Simulation summary

When amorphous HfSiON (23.1 at.% Hf, 14.1 at.% Si, 39.6 at.% O and 23.2 at.% N) is calculated with r2SCAN+rVV10 (remark: a learned potential made the glass), the minimum thermal conductivity at 300 K (Cahill-Pohl model) is 0.98 W m⁻¹ K⁻¹, the Cahill minimum lattice thermal conductivity κ_min at high temperature is 1.1 W m⁻¹ K⁻¹, the speed of sound (longitudinal) is 5.13 km s⁻¹ and the transverse sound velocity v_t is 2.75 km s⁻¹.